Simulation summary

At the DFT-PBEsol level, tetragonal Cs2GaH4F (P4/mmm) shows a stiffness matrix element C13 of 12.67 GPa, a stiffness matrix element C33 of 66.84 GPa, a stiffness matrix element C44 of 13.69 GPa, a median of the optical transition energies of 7.580 eV, a Poisson's ratio (Voigt–Reuss–Hill average) of 0.245 and a polycrystalline P-wave velocity of 3.183 km/s.